Simulation summary

With r2SCAN meta-GGA, we obtain for CoCu5 [P4/mmm, #123] a cell volume V of 68.21 Å³ and a number of formula units Z of 1.
Calculations on ScZr6Ti2 [C2/c, #15] with r2SCAN meta-GGA yield a unit cell volume (36 atoms) of 801.4 Å³.
Calculations on Th13N14 [P-1, #2] with r2SCAN meta-GGA yield a volume of the unit cell (Z = 2) of 932.6 Å³.
Calculations on CuPt [Pmma, #51] with TM yield a unit cell volume (4 atoms) of 53.02 Å³.
Calculations on CuAl2-type dichromium boride with r2SCAN+rVV10 yield a conventional cell volume of 110.2 Å³, a number of formula units Z of 4 and a volume per atom of 9.181 Å³.
With MACE-MPA-0 (machine-learned potential), we obtain for BaPbZr2O6 [P4/mmm, #123] a cell volume V of 151.7 Å³ and a number of atoms in the cell of 10.
With DFT-LDA, we obtain for SrPd5 [P6/mmm, #191] a unit-cell volume (Z = 1) of 104.9 Å³.
With HSEsol, we obtain for Cs24Sn7Sb2Te23 [P1, #1] a cell volume (Z = 1) of 2570 Å³ and a volume per atom of 45.90 Å³.
With r2SCAN meta-GGA, we obtain for Sr2BiTaO6 [Fm-3m, #225] a volume of the conventional unit cell (Z = 4) of 617.8 Å³.
With rev-vdW-DF2, we obtain for Al4N3P [P-6m2, #187] a conventional cell volume (Z = 1) of 144.6 Å³.
Calculations on Sr4GeN4 [P2_1/c, #14] with r2SCAN meta-GGA yield a conventional cell volume of 658.8 Å³, a number of atoms in the cell of 36 and a volume per atom of 18.30 Å³.
With LAK, we obtain for dilithium metasilicate [Cmc2_1, #36] a volume of the conventional unit cell of 235.9 Å³, a number of formula units Z of 4 and a volume per atom of 9.830 Å³.
Calculations on Ba2YF8 [C2/m] with r2SCAN meta-GGA yield a unit-cell volume of 333.5 Å³, a number of atoms in the cell of 22 and a volume per atom of 15.16 Å³.
Calculations on CsLiCdSe2 [I-4m2, #119] with PET-OMAD-S (machine-learned potential) yield a unit-cell volume of 273.8 Å³ and a number of formula units Z of 2.
With rev-vdW-DF2, we obtain for MgSc2Te4 [R-3m, #166] a unit-cell volume (hexagonal axes) of 602.9 Å³, a number of atoms in the cell of 21 and a volume per atom of 28.71 Å³.
Calculations on UOsIrSi2 [P4/nmm, #129] with r2SCAN meta-GGA yield a unit cell volume of 166.2 Å³, a number of atoms in the cell of 10 and a volume per atom of 16.62 Å³.
With r2SCAN meta-GGA, we obtain for Ba15Be4O12Te7 [P-3m1] a unit-cell volume of 1089 Å³ and a number of atoms in the cell of 38.
Calculations on PbSn2ZnSe2S2 [Cm, #8] with r2SCAN meta-GGA yield a unit cell volume of 435.7 Å³ and a number of formula units Z of 2.
Calculations on Sc4ZrN [C2/c, #15] with MACE-MPA-0 (machine-learned potential) yield a cell volume V of 478.4 Å³, a number of atoms in the cell of 24 and a volume per atom of 19.93 Å³.
With HSE06 hybrid DFT, we obtain for ordered Sr1.5Ca0.5GeO4 [Amm2, #38] a volume of the conventional unit cell of 354.5 Å³, a number of atoms in the cell of 28 and a volume per atom of 12.66 Å³.
Calculations on cubic dilithium sulfide with r2SCAN meta-GGA yield a unit-cell volume of 184.2 Å³ and a number of formula units Z of 4.
Calculations on zinc monoantimonide [P-1, #2] with DFT-LDA yield a unit cell volume (4 atoms) of 97.42 Å³ and a volume per atom of 24.36 Å³.
With r2SCAN meta-GGA, we obtain for K2ReF8 [Pnma] a unit cell volume of 627.0 Å³ and a number of formula units Z of 4.
With r2SCAN+U, we obtain for vanadium(IV) oxide(M1) a unit cell volume (Z = 4) of 118.2 Å³.